First-principles data

| Crystal | Symmetry | Case | Theory | Result |
|---|---|---|---|---|
| ZnNi4AlP | P4/mmm | - | DFT (PBEsol) | electronic density of states near the Fermi level (within about 0.2 eV) 0.669 states/eV per atom; isotropic shear modulus μ (Hill approximation) 68.20 GPa; Hill Young's modulus E_H 182.1 GPa; elastic stiffness c11 266.5 GPa; elastic stiffness c12 125.1 GPa; elastic stiffness c13 152.2 GPa |
| L12 TiPt3 | Pm-3m, cubic | at 8 GPa | hybrid DFT (HSE06) | electronic density of states near the Fermi level (within about 0.2 eV) 0.204 states/eV per atom; Fermi-surface average of v_F 3.806 10⁵ m/s |
| CaPdGaGe | R3m | - | DFT (PBEsol) | electronic density of states near the Fermi level (within about 0.2 eV) 0.439 states/eV per atom; Fermi-surface average of v_F 5.911 10⁵ m/s; isotropic shear modulus μ (Hill approximation) 27.13 GPa; Hill Young's modulus E_H 72.09 GPa; elastic stiffness c11 130.1 GPa; elastic stiffness c12 76.74 GPa |
| V2InC | P6_3/mmc, hexagonal | - | optB88-vdW | electronic density of states near the Fermi level (within about 0.2 eV) 0.690 states/eV per atom |